Computed values

chalcopyrite BeGeAs2 by G₀W₀@HSE06 → min. Eg^dir (G0W0, HSE06 start) 2.03 eV, excess of the smallest direct quasiparticle bandgap over the fundamental one in one-shot GW from HSE06 0.37 eV
monoclinic Ga2Si2O7 [P2_1/c] by G₀W₀@HSE06 → min. Eg^dir (G0W0, HSE06 start) 7.69 eV, excess of the smallest direct quasiparticle bandgap over the fundamental one in one-shot GW from HSE06 0.10 eV